GGA-PBEsol gives V7Ag (I4/mmm) a unit cell volume of 214.3 Å³, a number of formula units Z of 2 and a volume per atom of 13.40 Å³.
rVV10 predicts that rhombohedral KGaSSe (R3m) has a unit cell volume (hexagonal axes, Z = 6) of 568.0 Å³.
r²SCAN predicts that InSn5 (P-1) has a unit cell volume of 163.9 Å³ and a number of formula units Z of 1.
MS2 gives SiSn (P63mc) a unit cell volume of 108.2 Å³ and a number of atoms in the cell of 4.